With Eliashberg theory (on r2SCAN's linear response, with PBEsol's spin-orbit correction), we obtain for In5Os2Zr4 in No. 10 a linear specific heat coefficient γ_el (r2SCAN, incl. any SOC correction) of 22.18 mJ/(mol K²), an anisotropic Eliashberg Tc with the r2SCAN functional (incl. SOC correction, if any) of 2.3 K, an electron-phonon coupling constant of 0.58, an isotropic Eliashberg T_c (r2SCAN, SOC-corrected where applicable) of 1.9 K, a relative width of the superconducting gap distribution on the Fermi surface in r2SCAN, with any spin-orbit coupling correction of 45 % and a clean-limit London penetration depth (r2SCAN, with any spin-orbit correction) of 88 nm.
Calculations on n-type conduction in K3BP2 in No. 15 with r2SCAN + SOC yield a thermopower at 900 K for a doping level of 1e+18 cm⁻³ of -678 uV/K, a thermopower at 900 K for a doping level of 1e+19 cm⁻³ of -480 uV/K and a thermopower at 900 K for a doping level of 1e+20 cm⁻³ of -284 uV/K.
Calculations on Tb4FeGa6Ge6 in Im-3m with r²SCAN yield a main component V_zz of the EFG tensor at Fe of 0.00 ×10²¹ V/m², a main component V_zz of the EFG tensor at Ga of 5.96 ×10²¹ V/m², a η of the EFG at Ga of 0.00, a Ga NQCC (absolute value) of 24.7 MHz, a highest-frequency Ga NQR line of 12.3 MHz and a main component V_zz of the EFG tensor at Ge of 1.12 ×10²¹ V/m².
With r2SCAN+rVV10 with HSE06 band edges, we obtain for a film of Rh(001) on wurtzite-structured BeO(11−20) an electron Schottky barrier of 5.48 eV.
Calculations on PtIrNi2 in No. 123 with r²SCAN yield a resistivity–mean free path product along the worst axis of 23.8 ×10⁻¹⁶ Ω m².
With r²SCAN, we obtain for Cu2YErO2S2 in No. 99 (remark: 4f levels left out) an E_above_hull of 39 meV/atom and a calculated density of 6.66 g/cm^3.
Calculations on KCs3F4 in No. 65 with r2SCAN shifted to the HSE06 gap yield a long-wavelength index of refraction of 1.50, a high-frequency dielectric constant of 2.25, an index of refraction n for 589 nm light of 1.51, a double refraction at long wavelengths of 0.001, a birefringence (λ = 589 nm) of 0.001 and an Abbe number of 78.
With r²SCAN, we obtain for Al2GaCa in No. 62 a resistivity–mean free path product along the worst axis of 74.2 ×10⁻¹⁶ Ω m².
With r2SCAN with HSE06 band edges, we obtain for the v_Se defect in NbCu3Se2S2 in No. 35 an E_ZPL (electron capture, initial charge +1) of 1.25 eV, a relaxation energy E_rel (electron capture, initial charge +1) of 0.31 eV, a mean phonon energy of the q → q − 1 electron-capture transition with q = +1 of 14 meV, a lower bound to the Huang-Rhys S factor for electron capture at a centre in charge state +1 of 22.2, a classical electron capture barrier ΔE_b (initial charge +1) of 0.72 eV and an emission maximum assuming radiative electron capture by a center of charge +1 of 0.94 eV.
Calculations on holes in GeP3 in R-3m with r2SCAN + SOC (remark: The undoped crystal's own electrons and holes change the coefficient by 10 μV/K or more up to 10²¹ per cm³ at 300 K, up to 10²¹ at 600 K and up to 10²¹ at 900 K, and the second set's often at heavier doping and lower temperature too. Those values hang on the overlap, and on giving electrons and holes the same relaxation time. r2SCAN can close a real gap. HSE06 gives these bands no gap) yield a maximum power factor per unit relaxation time (PF/τ) at room temperature of 0.34 ×10¹⁰ W/(m K² s), a maximum power factor per unit relaxation time (PF/τ) at 600 K of 1.3 ×10¹⁰ W/(m K² s) and a maximum power factor per unit relaxation time (PF/τ) at 900 K of 3.1 ×10¹⁰ W/(m K² s).
With r2SCANh, we obtain for MoSc2O6 in No. 150 a high-frequency dielectric constant of 4.99, a lowest Γ-point optical vibrational wavenumber of 34 1/cm and a maximum zone-center phonon frequency with LO-TO splitting of 836 1/cm.
Calculations on monolayer WS2 on TiN(100) with r2SCAN+rVV10 with HSE06 band edges (remark: this method failed a lab check: a barrier's change between two contacts, against spectra) yield an electron Schottky barrier of 0.137 eV and a hole Schottky barrier of 1.93 eV.
Calculations on the O_i defect in orthorhombic perovskite ZrSrO3 in No. 62 (in the growth that favours it most) with r2SCAN with HSE06 band edges yield a defect formation energy of the +1 charge state for E_F at the valence band edge of 1.20 eV, a defect formation energy of the 0 charge state for E_F at the valence band edge of 2.00 eV, a defect formation energy of the -1 charge state for E_F at the valence band edge of 4.81 eV and a defect formation energy of the -2 charge state for E_F at the valence band edge of 7.41 eV.
With r²SCAN, we obtain for GaHf4Ge7 in No. 119 a calculated band gap including spin-orbit coupling of 0.00 eV.
Calculations on Tb2Ti3Si4 in P41212 with r²SCAN yield an average interband dielectric loss factor ε″ over the 800–2500 nm band of 31.
With r²SCAN, we obtain for Ce2SbO2 in P-3m1 a calculated density of 6.88 g/cm^3, an E_hull (compound itself excluded from the hull) of 126 meV/atom, a cohesive energy of 6.04 eV/atom and a DOS at the Fermi level of 1.47 per eV per atom.